Within HSE06, the silicon-hafnium pair (Si_N–Hf_Si) in beta-silicon nitride [P6_3/m] is found to have a μ_spin(q = +1) of 0 μ_B, a μ_spin(q = 0) of 1 μ_B, a μ_spin(q = -1) of 0 μ_B and a μ_spin(q = -2) of 1 μ_B.

Within HSE06, Al on Hf's site next to interstitial H in HfZrO4 [Pc] (an ordered alloy) is found to have a μ_spin(q = +1) of 1 μ_B, a μ_spin(q = 0) of 0 μ_B and a μ_spin(q = -2) of 0 μ_B.

Li on Zn's site next to a vacancy of Zn in wurtzite ZnO [P63mc] was studied in HSE06, where its μ_spin(q = -1) equals 2 μ_B, its μ_spin(q = -2) equals 1 μ_B and its μ_spin(q = -3) equals 0 μ_B.

Within HSE06, the silicon-carbon pair (Si_Ge–C_Ge) in Ge (germanium) is found to have a μ_spin(q = 0) of 0 μ_B.

Within HSE06, the carbon-arsenic pair (C_Ga–As_N) in GaN (gallium nitride) (remark: As_N–C_Ga(+1) can rearrange into a lower defect; As_N–C_Ga can rearrange into a lower defect) is found to have a μ_spin(q = +1) of 0 μ_B.

Within HSE06, N on O's site next to a vacancy of O in InGaZnO4 [P2/m] (an ordered alloy) (remark: N_O–v_O(+6) may not be converged) is found to have a μ_spin(q = +6) of 1 μ_B.